With r2SCAN+rVV10, we obtain for an orthorhombic ScAlN2(110)/hexagonal Ru(10-11) junction (remark: an idealized interface; this method failed its lab check) an inverse interface capacitance with both electronic and lattice screening of -0.8 m²/F and a relaxed-ion interfacial contribution to the equivalent oxide thickness of -0.3 Å. Calculations on SAt [P-1] (constrained to the SeAt lattice) with HSE06+D3(BJ) yield a calculated minimum direct energy gap of 1.563 eV. With r2SCAN+rVV10, we obtain for Y3CuTe2 [C2/m] (remark: metallic, and in good metals electrons carry most of the heat) a bulk modulus divided by modulus of rigidity of 2.39, a P-wave velocity VP of 4.05 km/s, a shear wave velocity of 2.10 km/s, a vm of 2.35 km/s, a Debye temperature (ΘD) of 233 K and a minimum phonon thermal conductivity of 0.51 W m-1 K-1. With Meep, on r2SCAN, we obtain for IrOs4Re2 [P6_3/mmc] a wire grid polarizer contrast ratio at 365 nm of 44.9 dB and a WGP transmission T (λ = 365 nm) of 64 %. Calculations on the junction between β-(In0.125Ga0.875)2O3 and β-Al0.25In0.25Ga1.5O3, coherently strained to (001)-oriented β-Ga2O3 with a dielectric-dependent hybrid + spin-orbit coupling (remark: this method failed a lab check: barrier for holes) yield a valence band offset (β-(In0.125Ga0.875)2O3 relative to β-Al0.25In0.25Ga1.5O3) of 0.0101 eV. With PET-MAD-S 1.6 (machine-learned potential), we obtain for a TlFr4Br5(100) slab [I4] (thickness t = 11.3 Å) a surface energy per unit area of 0.13 J m⁻². Calculations on a magnesium vacancy (V_Mg) in Hg3MgSe4 [P-43m] with r2SCAN+rVV10 with HSE06 band edges (remark: further charges may be stable) yield a ZPL energy for electron capture by the +4 charge state of 0.53 eV, a relaxation energy for electron capture in charge state +4 of 0.57 eV, an average vibrational quantum for electron capture by a centre of charge +4 of 17 meV, a lower bound on the Huang–Rhys factor S for electron capture in charge state +4 of 32.7 and a classical activation energy for non-radiative electron capture by a centre of charge +4 of 0.00 eV. With r2SCAN+U, we obtain for CrGeWO6 [P4_2nm] a mean Cr Bader volume of 7.7 Å^3, a mean Ge Bader volume of 6.1 Å^3, a mean W Bader volume of 9.6 Å^3 and a mean O Bader volume of 11.4 Å^3. Calculations on chalcopyrite CdGeAs2 (-0.75% isotropic strain within the (110) plane) with GGA-PBEsol yield a lattice strain Δd/d0 of the (110) planes of 0.576 %. Calculations on a Ga2Zn3Ca3(021) slab [Cmcm] with r²SCAN yield a vacuum work function of 3.01 eV. Calculations on PtNi4Co3 [Amm2] with r2SCAN+DMFT at 600 K with a fixed double counting yield a share of the density of states projected onto magnetic ions at the poorer gap edge in dynamical mean-field theory (0 if there is no gap or a wide band sets it) of 0.00 %. With r²SCAN, we obtain for PuCeK2O6 [Fm-3m] a CBM effective mass of 22.00 m0. With r²SCAN, we obtain for Ti2MnIr [Pm] a maximum local magnetic moment of 3.37 Bohr magnetons, a μ0M of 0.44 T and a modulus of the electron spin polarization P(EF) of 24 %. With r²SCAN, we obtain for La3PdSn2 [Pnma] a total spin moment M_spin with spin–orbit coupling (SOC) of 0.93 μB per formula unit. Calculations on Zn2GeSiP4 [I-4] with r²SCAN yield a C11 of 142 GPa, a C12 of 59.9 GPa, a C13 of 63.7 GPa, a C33 of 141 GPa, a C44 of 74.1 GPa and a C66 of 72.3 GPa. With PET-MAD-S 1.6 (machine-learned potential), we obtain for K2TeBr4I2 [I4/m] (+1.5% isotropic strain within the (001) plane) a volume of 37.7 Å³ per atom. With a thermal average over PBEsol's bands (fitted to HSE06's, with spin-orbit coupling), we obtain for chalcopyrite ZnGeP2 [I-42d] a hole conductivity effective mass (HSE06 bands) of 0.448 m0. With r²SCAN, we obtain for Pd5YLaGe2 [P4/mmm] a ρλ product along the least favorable axis of 23.8 ×10⁻¹⁶ Ω m². With r²SCAN, we obtain for InZr5Sb3 [P6_3/mcm] a Sb NQCC (absolute value) of 25.6 MHz and a highest Sb NQR frequency of 6.90 MHz. Calculations on a C14H8AgN5(13-1) slab [C2/c] (NH-terminated, with H, H, NH and 2 H beneath, from the bulk band edges) with HSE yield a CBM depth below vacuum of 3.46 eV. With r2SCAN+rVV10, we obtain for PuI2F [R3m] a mean Pu Bader volume of 19.7 Å^3, a mean I Bader volume of 43.7 Å^3 and a mean F Bader volume of 11.6 Å^3. Calculations on CoSi4 [R-3m] with r²SCAN yield a magnetic moment of 0.00 μB per atom. Calculations on Ni16Sc6Si7 [Fm-3m] with r²SCAN yield a calculated VBM–CBM gap of 0.00 eV. Calculations on CsIrGe [P4/nmm] with r2SCAN+rVV10 yield a nearest-neighbour Ir–Ge distance of 2.45 Å and a nearest-neighbour Cs–Ge distance of 3.56 Å. Calculations on SrBa3Sb2O9 [P-1] with HSE yield a calculated VBM–CBM gap of 5.13 eV. Calculations on orthorhombic SiAs2 with r2SCAN+D4 with independent particles and HSE06's gap yield a polarization anisotropy of the absorption onset of 0.51 eV, a maximum theoretical power conversion efficiency (PCE) of a solar absorber layer 500 nm thick of 21.3 %, a high-frequency dielectric constant ε∞ in the independent-particle approximation of 10.43 and an optical absorption coefficient α at 589 nm of 2.55 per μm. Calculations on MoSrF6 [P312] (+1.6% isotropic strain within the (11-20) plane) with GGA-PBEsol yield a largest on-site spin moment of 1.232 Bohr magnetons, a strain energy Es of 0.815 meV per atom and a mean in-plane normal stress in the tension-positive convention of 0.537 GPa. With r²SCAN, we obtain for CrFeCuSe4 [P4_122] a Fermi-level density of states of 0.21 per eV per atom. With HSE, we obtain for InAsO4 [Cmmm] a CBM effective mass of 0.22 m0. With r²SCAN, we obtain for Mo4W3Nb2 [P-3m1] (+1% isotropic strain within the (0001) plane) a lattice strain Δd/d0 of the (0001) planes of -0.947 %. Calculations on AlGa7N8 [Cm] (P = 6 GPa) with GGA-PBEsol yield a calculated minimum direct energy gap of 2.323 eV. Calculations on PbSrSe2 [P4/mmm] with HSE yield a calculated VBM–CBM gap of 1.27 eV.